Computed values

| Crystal | Space group | Method | Remark | B/G | vl [km/s] | Transverse acoustic velocity [km/s] | Mean sound speed [km/s] | Debye temperature (ΘD) [K] | Glass limit of κ_lat [W/mK] |
|---|---|---|---|---|---|---|---|---|---|
| BaMg2 | Fd-3m, #227 | r²SCAN | metallic, and in good metals electrons carry most of the heat | 2.04 | 3.55 | 1.93 | 2.15 | 197 | 0.39 |